crystal & symmetry & method & remark & result \\
\hline
Fe$_3$Al$_2$Si & P-3m1 & r2SCAN & - & modulus of elasticity 243 GPa \\
melt-quenched amorphous C$_{28}$N$_{28}$Si$_{26}$H$_{18}$ (density 2.897 g/cm³) & - & r2SCAN+rVV10 & a learned potential made the glass & modulus of elasticity 268.345 GPa; mean coordination number (MCN) 3.511; mean bond length ⟨d⟩ 1.694 Å; formation energy -0.381 eV/atom; pressure P 9.355 GPa \\